First-principles data

Be1 Mg2 N6 Si3 (space group Pna21, no. 33); G0W0 with the Bethe-Salpeter equation (from r2SCAN) (remark: estimated for the indirect exciton, with the direct one at 6.80 eV); calculated optical bandgap at the G0W0/BSE level: 6.33 eV
K3 O6 Rb1 Se2 (space group P-3, no. 147); G0W0 with the Bethe-Salpeter equation (from r2SCAN) (remark: estimated for the indirect exciton, with the direct one at 5.56 eV); calculated optical bandgap at the G0W0/BSE level: 5.30 eV